Calculated properties

Sr3Pd2Cu4 [C2/m]
functional: r2SCAN meta-GGA
ΔE_hull: 46 meV atom⁻¹
cohesive energy (E_coh): 3.50 eV per atom
total DOS at the Fermi energy: 0.37 per eV per atom
Sommerfeld parameter γ from the bare DOS at EF: 7.83 mJ/(mol K²)
theoretical density: 6.02 g/cc

Sc12Ni6Sb [#204]
functional: r2SCAN meta-GGA
ΔE_hull: 10 meV atom⁻¹
cohesive energy (E_coh): 4.59 eV per atom
total DOS at the Fermi energy: 1.01 per eV per atom
Sommerfeld parameter γ from the bare DOS at EF: 45.2 mJ/(mol K²)
theoretical density: 4.59 g/cc
formation energy with SOC: -0.446 eV per atom

PtAg5Au4 [#123]
functional: r2SCAN meta-GGA
ΔE_hull: 16 meV atom⁻¹
cohesive energy (E_coh): 3.44 eV per atom
total DOS at the Fermi energy: 0.28 per eV per atom
Sommerfeld parameter γ from the bare DOS at EF: 6.6 mJ/(mol K²)
theoretical density: 14.78 g/cc
formation energy with SOC: -0.058 eV per atom

EuPdAt4O12 [#5]
functional: r2SCAN meta-GGA
ΔE_hull: 53 meV atom⁻¹
total DOS at the Fermi energy: 0.32 per eV per atom
Sommerfeld parameter γ from the bare DOS at EF: 13.7 mJ/(mol K²)
theoretical density: 8.07 g/cc
formation energy with SOC: -0.656 eV per atom

YPd4Sn [#55]
functional: r2SCAN meta-GGA
ΔE_hull: 50 meV atom⁻¹
cohesive energy (E_coh): 4.68 eV per atom
total DOS at the Fermi energy: 0.47 per eV per atom
Sommerfeld parameter γ from the bare DOS at EF: 6.72 mJ/(mol K²)
theoretical density: 9.50 g/cc
formation energy with SOC: -0.717 eV per atom

Ba2Pd4GaSn [#164]
functional: r2SCAN meta-GGA
ΔE_hull: 51 meV atom⁻¹
cohesive energy (E_coh): 4.03 eV per atom
total DOS at the Fermi energy: 0.52 per eV per atom
Sommerfeld parameter γ from the bare DOS at EF: 9.84 mJ/(mol K²)
theoretical density: 7.39 g/cc
formation energy with SOC: -0.703 eV per atom

Ca2Co2Ge2C [#12]
functional: r2SCAN meta-GGA
ΔE_hull: 39 meV atom⁻¹
cohesive energy (E_coh): 4.54 eV per atom
total DOS at the Fermi energy: 0.43 per eV per atom
Sommerfeld parameter γ from the bare DOS at EF: 7.07 mJ/(mol K²)
theoretical density: 5.09 g/cc

HfPdSi [#11]
functional: r2SCAN meta-GGA
ΔE_hull: 8 meV atom⁻¹
cohesive energy (E_coh): 6.02 eV per atom
total DOS at the Fermi energy: 0.24 per eV per atom
Sommerfeld parameter γ from the bare DOS at EF: 1.68 mJ/(mol K²)
theoretical density: 10.8 g/cc
formation energy with SOC: -0.970 eV per atom

V4CrMn [#123]
functional: r2SCAN meta-GGA
ΔE_hull: 22 meV atom⁻¹
cohesive energy (E_coh): 4.29 eV per atom
total DOS at the Fermi energy: 0.77 per eV per atom
Sommerfeld parameter γ from the bare DOS at EF: 10.86 mJ/(mol K²)
theoretical density: 6.92 g/cc

TiRh3Zn2 [#65]
functional: r2SCAN meta-GGA
ΔE_hull: 0.0 meV atom⁻¹
cohesive energy (E_coh): 4.73 eV per atom
total DOS at the Fermi energy: 0.27 per eV per atom
Sommerfeld parameter γ from the bare DOS at EF: 3.78 mJ/(mol K²)
theoretical density: 9.88 g/cc

TaRhTe2 [P21/c]
functional: r2SCAN+rVV10
ΔE_hull: 53 meV atom⁻¹
cohesive energy (E_coh): 5.24 eV per atom
total DOS at the Fermi energy: 0.17 per eV per atom
Sommerfeld parameter γ from the bare DOS at EF: 1.56 mJ/(mol K²)
theoretical density: 9.26 g/cc
formation energy with SOC: -0.444 eV per atom

La6MgAg5 [#71]
functional: r2SCAN meta-GGA
ΔE_hull: 18 meV atom⁻¹
cohesive energy (E_coh): 3.53 eV per atom
total DOS at the Fermi energy: 0.80 per eV per atom
Sommerfeld parameter γ from the bare DOS at EF: 22.6 mJ/(mol K²)
theoretical density: 6.84 g/cc

K2PdVSe4 [#70]
functional: r2SCAN+rVV10
ΔE_hull: 62 meV atom⁻¹
cohesive energy (E_coh): 3.72 eV per atom
total DOS at the Fermi energy: 0.54 per eV per atom
Sommerfeld parameter γ from the bare DOS at EF: 10.16 mJ/(mol K²)
theoretical density: 4.28 g/cc

Hf3FeAl12 [#123]
functional: r2SCAN meta-GGA
ΔE_hull: 63 meV atom⁻¹
cohesive energy (E_coh): 4.50 eV per atom
total DOS at the Fermi energy: 0.32 per eV per atom
Sommerfeld parameter γ from the bare DOS at EF: 12.0 mJ/(mol K²)
theoretical density: 5.91 g/cc
formation energy with SOC: -0.323 eV per atom

CePdSb2 [P4/nmm]
functional: r2SCAN meta-GGA
ΔE_hull: 0.0 meV atom⁻¹
cohesive energy (E_coh): 4.23 eV per atom
total DOS at the Fermi energy: 0.76 per eV per atom
Sommerfeld parameter γ from the bare DOS at EF: 7.12 mJ/(mol K²)
theoretical density: 8.16 g/cc
formation energy with SOC: -0.933 eV per atom

CaAu11Al [#12]
functional: r2SCAN meta-GGA
ΔE_hull: 15 meV atom⁻¹
cohesive energy (E_coh): 3.61 eV per atom
total DOS at the Fermi energy: 0.27 per eV per atom
Sommerfeld parameter γ from the bare DOS at EF: 8.3 mJ/(mol K²)
theoretical density: 15.22 g/cc
formation energy with SOC: -0.280 eV per atom

EuPdIn [#62]
functional: r2SCAN meta-GGA
ΔE_hull: 0.0 meV atom⁻¹
cohesive energy (E_coh): 3.67 eV per atom
total DOS at the Fermi energy: 0.80 per eV per atom
Sommerfeld parameter γ from the bare DOS at EF: 5.70 mJ/(mol K²)
theoretical density: 8.73 g/cc

BiSn2Te3 [Immm]
functional: r2SCAN+rVV10
ΔE_hull: 77 meV atom⁻¹
cohesive energy (E_coh): 3.02 eV per atom
total DOS at the Fermi energy: 0.39 per eV per atom
Sommerfeld parameter γ from the bare DOS at EF: 5.52 mJ/(mol K²)
theoretical density: 7.17 g/cc
formation energy with SOC: -0.193 eV per atom

Nb6AuIn [Pm-3]
functional: r2SCAN meta-GGA
ΔE_hull: 34 meV atom⁻¹
cohesive energy (E_coh): 5.63 eV per atom
total DOS at the Fermi energy: 1.50 per eV per atom
Sommerfeld parameter γ from the bare DOS at EF: 28.32 mJ/(mol K²)
theoretical density: 9.93 g/cc
formation energy with SOC: -0.100 eV per atom

Pt6Cu5B [Immm]
functional: r2SCAN meta-GGA
ΔE_hull: 86 meV atom⁻¹
cohesive energy (E_coh): 5.10 eV per atom
total DOS at the Fermi energy: 0.46 per eV per atom
Sommerfeld parameter γ from the bare DOS at EF: 13.1 mJ/(mol K²)
theoretical density: 15.92 g/cc
formation energy with SOC: -0.107 eV per atom

MgRh2Ir [#65]
functional: r2SCAN meta-GGA
ΔE_hull: 17 meV atom⁻¹
cohesive energy (E_coh): 5.19 eV per atom
total DOS at the Fermi energy: 0.77 per eV per atom
Sommerfeld parameter γ from the bare DOS at EF: 7.24 mJ/(mol K²)
theoretical density: 12.34 g/cc
formation energy with SOC: -0.269 eV per atom

Sc3TiNi8 [#160]
functional: r2SCAN meta-GGA
ΔE_hull: 39 meV atom⁻¹
cohesive energy (E_coh): 4.94 eV per atom
total DOS at the Fermi energy: 0.82 per eV per atom
Sommerfeld parameter γ from the bare DOS at EF: 23.2 mJ/(mol K²)
theoretical density: 6.89 g/cc

Pd3ZnB [#65]
functional: r2SCAN meta-GGA
ΔE_hull: 63 meV atom⁻¹
cohesive energy (E_coh): 4.33 eV per atom
total DOS at the Fermi energy: 0.29 per eV per atom
Sommerfeld parameter γ from the bare DOS at EF: 3.45 mJ/(mol K²)
theoretical density: 9.61 g/cc

YScGe2 [#26]
functional: r2SCAN meta-GGA
ΔE_hull: 40 meV atom⁻¹
cohesive energy (E_coh): 4.88 eV per atom
total DOS at the Fermi energy: 0.43 per eV per atom
Sommerfeld parameter γ from the bare DOS at EF: 4.04 mJ/(mol K²)
theoretical density: 5.53 g/cc

Sc2Zr4In3 [#12]
functional: r2SCAN meta-GGA
ΔE_hull: 83 meV atom⁻¹
cohesive energy (E_coh): 4.54 eV per atom
total DOS at the Fermi energy: 0.70 per eV per atom
Sommerfeld parameter γ from the bare DOS at EF: 14.85 mJ/(mol K²)
theoretical density: 6.49 g/cc

MnNiPdPt [#47]
functional: r2SCAN meta-GGA
ΔE_hull: 31 meV atom⁻¹
cohesive energy (E_coh): 4.79 eV per atom
total DOS at the Fermi energy: 0.56 per eV per atom
Sommerfeld parameter γ from the bare DOS at EF: 5.28 mJ/(mol K²)
theoretical density: 12.51 g/cc
formation energy with SOC: -0.365 eV per atom

MgSn3 [#221]
functional: r2SCAN meta-GGA
ΔE_hull: 186 meV atom⁻¹
cohesive energy (E_coh): 2.78 eV per atom
total DOS at the Fermi energy: 0.34 per eV per atom
Sommerfeld parameter γ from the bare DOS at EF: 3.20 mJ/(mol K²)
theoretical density: 6.19 g/cc
formation energy with SOC: 0.093 eV per atom

TiPt2Zn2 [#65]
functional: r2SCAN meta-GGA
ΔE_hull: 95 meV atom⁻¹
cohesive energy (E_coh): 4.46 eV per atom
total DOS at the Fermi energy: 0.39 per eV per atom
Sommerfeld parameter γ from the bare DOS at EF: 4.65 mJ/(mol K²)
theoretical density: 12.94 g/cc
formation energy with SOC: -0.645 eV per atom

BaPd2PtIn4 [#166]
functional: r2SCAN meta-GGA
ΔE_hull: 80 meV atom⁻¹
cohesive energy (E_coh): 3.79 eV per atom
total DOS at the Fermi energy: 0.35 per eV per atom
Sommerfeld parameter γ from the bare DOS at EF: 6.56 mJ/(mol K²)
theoretical density: 8.87 g/cc
formation energy with SOC: -0.591 eV per atom

Sr2Pd3AlSn4 [P-4m2]
functional: r2SCAN meta-GGA
ΔE_hull: 89 meV atom⁻¹
cohesive energy (E_coh): 3.92 eV per atom
total DOS at the Fermi energy: 0.40 per eV per atom
Sommerfeld parameter γ from the bare DOS at EF: 9.5 mJ/(mol K²)
theoretical density: 7.05 g/cc
formation energy with SOC: -0.666 eV per atom

Fe5Co [#10]
functional: r2SCAN meta-GGA
ΔE_hull: 22 meV atom⁻¹
cohesive energy (E_coh): 4.74 eV per atom
total DOS at the Fermi energy: 0.57 per eV per atom
Sommerfeld parameter γ from the bare DOS at EF: 7.98 mJ/(mol K²)
theoretical density: 8.10 g/cc

Ti2NbNi2 [#127]
functional: r2SCAN meta-GGA
ΔE_hull: 95 meV atom⁻¹
cohesive energy (E_coh): 5.25 eV per atom
total DOS at the Fermi energy: 0.73 per eV per atom
Sommerfeld parameter γ from the bare DOS at EF: 8.60 mJ/(mol K²)
theoretical density: 7.04 g/cc